First-principles data

DFT-HSE06 run on AuRb3Cl2 (P63/mcm) finished: theoretical least direct gap = 3.07 eV